[rigid-ion Morse (force field)] zinc zirconium oxide (Zn6ZrO8) in Fm-3m, no. 225: Voigt–Reuss–Hill shear modulus = 75.09 GPa, aggregate Young's modulus Y (VRH) = 190.8 GPa, elastic stiffness coefficient c11 = 205.2 GPa, elastic stiffness coefficient c12 = 105.3 GPa, elastic stiffness coefficient c44 = 98.74 GPa, Poisson's ratio from the Hill-averaged bulk and shear moduli = 0.271
[HSE06+D3] Ga2Ca2Se2S3 in P-3m1, no. 164: cell volume per atom = 23.2 A^3/atom
[r2SCAN+rVV10 with HSE06 band edges] SnHgAg2Se3S in Cm, no. 8, sulfur monovacancy, at the defect's most favorable μ limit (remark: further charges may be stable): charge-state +2 formation energy (EF at the VB maximum) = 1.02 eV, charge-state 0 formation energy (EF at the VB maximum) = 1.32 eV
[HSE06 hybrid DFT] SrY3B4O12 in R32, no. 155: computed bandgap Eg for a single spin orientation = 6.72 eV
[r2SCAN meta-GGA] Ti6ZnC in R-3: intraband plasma frequency = 2.13 eV, Fermi velocity vF (rms) = 1.75 ×10⁵ m/s, figure of merit ρ0λ = 20.5 ×10⁻¹⁶ Ω m², minimum unscreened plasma frequency = 2.13 eV, ħω_p (max) = 2.14 eV, figure of merit ρλ along the optimal transport axis = 20.1 ×10⁻¹⁶ Ω m²
[PET-OMat-S+D3(BJ) (machine-learned potential)] Sr2CeZrN4 in P2/c, 2 + 2 superlattice: Voigt–Reuss–Hill shear modulus = 78.56 GPa, aggregate Young's modulus Y (VRH) = 197.5 GPa, Poisson's ratio from the Hill-averaged bulk and shear moduli = 0.257, isotropic aggregate VP = 6.245 km s⁻¹, polycrystalline transverse sound velocity = 3.573 km s⁻¹, Debye temperature from elastic constants = 473.0 K
[r2SCAN meta-GGA] lanthanum niobium oxide (LaNb7O19) in P321, no. 150: shortest Nb–O bond length = 1.85 angstrom, shortest La–O bond length = 2.45 angstrom
[r2SCAN+rVV10] calcium bismuth arsenide (Ca4BiAs2) in I-42d, no. 122: incompressibility = 45 GPa
[r2SCAN meta-GGA] CuZn5Ga intermetallic in C2/c, no. 15: unscreened free-electron (Drude) plasma energy = 6.44 eV, minimum unscreened plasma energy over polarizations = 5.32 eV, lowest plasmon energy = 12.61 eV, plasmonic figure of merit −ε′/ε″ at 633 nm = 0.55, solar-weighted absorptance of an optically thick sample = 23 %, luminous transmittance of a 10 nm thick film = 10 %
[r2SCAN+rVV10] anosovite-type Ta3N5(110) covered by body-centered cubic W(110) (remark: this method failed a lab check: work of separation): interfacial work of separation = 2.80 J m-2
[r2SCAN+rVV10 with HSE06 band edges] rhombohedral LaCuO2(01-12)/tetragonal Sr2TiO4(001) heterojunction: Ev(film) - Ev(substrate) = 0.64 eV, Ec(film) - Ec(substrate) = 0.93 eV
[r2SCAN meta-GGA] NbV2W intermetallic in P4/mmm, no. 123: DOS at the Fermi level = 1.15 per eV per atom